DFT results

Ta2V4O9 (P-3c1, No. 165) (u: 4.0, double counting: following, bands: r2scan, kelvin: 600, wavelength: 633) was studied in r2SCAN+DMFT at 600 K with U = 4 eV and no U on the anions, paramagnetic, at long wavelengths, where its zero-frequency electronic refractive index n(0) within DMFT equals 2.45.
Within PBEsol+DMFT at 600 K with no U on the anions, paramagnetic, at long wavelengths, MnPtO4 (P21/c) (double counting: following, bands: pbesol, kelvin: 600, wavelength: 633) is found to have a zero-frequency electronic refractive index n(0) within DMFT of 3.04.